Calculated properties

vdW-DF-C09 gives YNiAgZn (space group R3m) a conventional cell volume (hexagonal axes, 12 atoms) of 211.9 Å³.
PET-OMat-S (machine-learned potential) predicts that ZrVS4 (space group I-4) has a cell volume of 342.6 Å³ and a number of atoms in the cell of 12.
DFT-r2SCAN gives Cs3SeO4F (space group I4/mcm) a cell volume (36 atoms) of 809.4 Å³ and a volume per atom of 22.48 Å³.
DFT-r2SCAN gives RbCdSb (space group P4/nmm) a unit cell volume (6 atoms) of 207.4 Å³.
DFT-r2SCAN gives TlH2Cl3 (space group C2/c) a unit cell volume (Z = 4) of 548.6 Å³.
DFT-r2SCAN predicts that AlFeRh2 (space group Fm-3m) has a unit cell volume (16 atoms) of 213.1 Å³ and a volume per atom of 13.32 Å³.
vdW-DF3-opt2 gives Rb2In2Te6O16 (space group P-1) a unit-cell volume of 447.2 Å³ and a number of formula units Z of 1.
PET-MAD-S 1.6+D3(BJ) (machine-learned potential) gives Cd2MgO3 (space group P3m1) a unit cell volume (6 atoms) of 87.22 Å³ and a volume per atom of 14.54 Å³.
DFT-PBEsol gives AuMn3V2 (space group P63/mmc) a unit cell volume of 150.8 Å³, a number of formula units Z of 2 and a volume per atom of 12.57 Å³.
EAM (force field) predicts that Cu2Ag (space group Cmcm) (remark: doubtful: it relaxed to a cell whose proportions differ from the given one's by over 8%) has a unit cell volume (12 atoms) of 168.0 Å³.
DFT-r2SCAN gives AlGaIr4Mn2 (space group P4/mmm) a unit cell volume of 109.9 Å³, a number of formula units Z of 1 and a volume per atom of 13.74 Å³.
r2SCAN+D3(BJ)+SOC gives ZnHgCd2TeSe2S (space group Pm) a volume of the unit cell (8 atoms) of 218.0 Å³.
r2SCAN+rVV10 predicts that WTi3SSe7 (space group Pm) has a unit-cell volume of 258.8 Å³, a number of atoms in the cell of 12 and a volume per atom of 21.56 Å³.
DFT-PBEsol gives AlWO4 (space group C2/m) a volume of the unit cell of 238.7 Å³ and a number of formula units Z of 4.
DFT-r2SCAN predicts that Ga2InRhSc4 (space group R-3m) has a volume of the conventional unit cell (hexagonal axes, 24 atoms) of 458.3 Å³ and a volume per atom of 19.10 Å³.
r2SCAN+rVV10 gives frolovite (CaB2O8H8) a volume of the conventional unit cell of 282.3 Å³, a number of atoms in the cell of 38 and a volume per atom of 7.430 Å³.
optPBE-vdW gives SnPb4Se2Te3 (space group R-3m) a unit cell volume (hexagonal axes, Z = 3) of 996.6 Å³.
DFT-HSE06 gives rock-salt CsF (space group Fm-3m) a unit cell volume (Z = 4) of 223.9 Å³ and a volume per atom of 27.99 Å³.
DFT-PBE predicts that CoMoB (space group Pnma) has a conventional cell volume of 122.8 Å³ and a number of atoms in the cell of 12.
AM05 gives CaSrHf2O6 (space group P4/mmm) a unit cell volume of 136.0 Å³ and a number of formula units Z of 1.
MACE-MPA-0 (machine-learned potential) predicts that Ga8CoY2 (space group P4/mmm) has a volume of the conventional unit cell of 201.2 Å³ and a number of atoms in the cell of 11.
DFT-r2SCAN gives LiRb3Ge2Si2 (space group Pnma) a cell volume of 1015 Å³, a number of formula units Z of 4 and a volume per atom of 31.73 Å³.
r2SCAN+U+rVV10 gives SnCoBi2O6 (space group P21/c) a unit cell volume (Z = 4) of 528.4 Å³.
DFT-r2SCAN predicts that Mo2Nb2CN3 (space group P3m1) has a cell volume V (8 atoms) of 85.03 Å³.
r2SCAN+rVV10 gives Zr2N2O (space group I4/mmm) a volume of the unit cell of 177.1 Å³, a number of formula units Z of 2 and a volume per atom of 17.71 Å³.
DFT-r2SCAN gives Pd5MgSe (space group P4/mmm) a unit cell volume of 111.8 Å³, a number of formula units Z of 1 and a volume per atom of 15.97 Å³.
DFT-PBEsol gives AlIn3S4 (space group I-42m) a cell volume V of 371.2 Å³ and a number of formula units Z of 2.
DFT-HSE06 gives AuAlTe2 (space group I-42d) a volume of the unit cell (Z = 4) of 479.7 Å³.
DFT-PBEsol gives Sn4Au2Pd (space group R-3m) a unit-cell volume (hexagonal axes) of 474.4 Å³ and a number of formula units Z of 3.
SevenNet-0 (machine-learned potential) predicts that Ga2CuLiSe2S2 (space group C2) has a volume of the unit cell of 341.0 Å³ and a number of atoms in the cell of 16.
DFT-r2SCAN gives SrPtIn4 (space group Cmcm) a volume of the unit cell (Z = 4) of 590.9 Å³.
CHGNet 0.3.0 (machine-learned potential) predicts that SiSn (space group P3m1) has a volume of the conventional unit cell (8 atoms) of 221.8 Å³.